r2SCAN meta-GGA run on orthorhombic LiSi₂N₃ in Cmc2₁, no. 36, at 300 K finished: median mean free path of heat carriers = 140 nm, v_median of heat-carrying phonons = 5.9 km/s, median lifetime of the phonons responsible for heat conduction = 22 ps
r²SCAN+rVV10 run on Ho2MgSe4 in Fd-3m, at 300 K finished: median mean free path of heat carriers = 100 nm, v_median of heat-carrying phonons = 1.8 km/s, median lifetime of the phonons responsible for heat conduction = 43 ps
r2SCAN meta-GGA run on tetragonal CuMg₂GaSe₄ in I4̄2m, no. 121, at 300 K finished: median mean free path of heat carriers = 92 nm, v_median of heat-carrying phonons = 2.1 km/s, median lifetime of the phonons responsible for heat conduction = 40 ps
r²SCAN+U run on rhombohedral Mg₂MnHfO₆ in R3, no. 146, at 300 K finished: median mean free path of heat carriers = 85 nm, v_median of heat-carrying phonons = 3.8 km/s, median lifetime of the phonons responsible for heat conduction = 17 ps